Calculated properties

* Mn2Ge (space group I4/mmm): DFT-r2SCAN field gradient Vzz (Ge) -3.55 ×10²¹ V/m², field gradient's asymmetry (Ge) 0.00, quadrupole coupling size (Ge) 16.8 MHz, highest NQR line (Ge) 2.80 MHz
* IrCuRb2Cl6 (space group P-3m1): r²SCAN+rVV10 field gradient Vzz (Rb) 2.21 ×10²¹ V/m², field gradient's asymmetry (Rb) 0.00, quadrupole coupling size (Rb) 7.12 MHz, highest NQR line (Rb) 3.56 MHz, field gradient Vzz (Cu) 0.75 ×10²¹ V/m², field gradient's asymmetry (Cu) 0.00
* AlPd6Sr2P (space group R-3m): DFT-r2SCAN field gradient Vzz (Sr) -1.01 ×10²¹ V/m², field gradient's asymmetry (Sr) 0.00, quadrupole coupling size (Sr) 7.45 MHz, highest NQR line (Sr) 1.24 MHz, field gradient Vzz (Al) -5.97 ×10²¹ V/m², field gradient's asymmetry (Al) 0.00
* EuRuGa (space group P4/nmm): DFT-r2SCAN field gradient Vzz (Eu) -0.54 ×10²¹ V/m², field gradient's asymmetry (Eu) 0.00, quadrupole coupling size (Eu) 11.8 MHz, highest NQR line (Eu) 3.54 MHz, field gradient Vzz (Ru) 8.68 ×10²¹ V/m², field gradient's asymmetry (Ru) 0.00